DFT results

1. Al1 Ni1 Ru2 (Fm3̄m), +1% equibiaxial strain in (001), other strain components zero: r2SCAN density of states N(E) averaged over approximately EF ± 0.2 eV 1.120 states/eV per atom, average vF 2.745 10⁵ m/s, E_strain 3.860 meV atom⁻¹, average in-plane stress (tensile positive) 5.031 GPa
2. Au5 Ni4 (I4/mmm): WC density of states N(E) averaged over approximately EF ± 0.2 eV 1.271 states/eV per atom, maximum site-projected spin moment 0.339 Bohr magnetons
3. Ca1 Ru1 Se6 Sr2 (I4/m): r2SCAN density of states N(E) averaged over approximately EF ± 0.2 eV 0.225 states/eV per atom
4. Co2 Sn1 (P6₃/mmc), cell parameters taken from Co₂Ge: PBEsol density of states N(E) averaged over approximately EF ± 0.2 eV 1.090 states/eV per atom, maximum site-projected spin moment 0.000 Bohr magnetons